Computed values

| compound | space group | functional | result |
|---|---|---|---|
| stannite copper cadmium germanium sulfide (Cu2CdGeS4) | - | PET-OMAD-S (machine-learned potential) | lowest optical phonon frequency at Γ (imaginary shown as negative) 61.12 cm^-1; αV/3 (300 K) 5.509 ppm/K; Grüneisen parameter at room temperature 0.649; Cp at room temperature 182.16 J/(mol K); entropy (298.15 K) 258.16 J/(mol K) |
| Ti₄C₂AsTe | P-6m2 | r2SCAN | formation energy relative to the convex hull 84 meV per atom; cohesive energy (E_coh) 5.80 eV/atom; electronic DOS g(EF) 0.43 per eV per atom; unrenormalised electronic heat capacity coefficient 8.08 mJ/(mol K²); theoretical density 6.12 g/cm3; formation energy with SOC -0.909 eV/atom |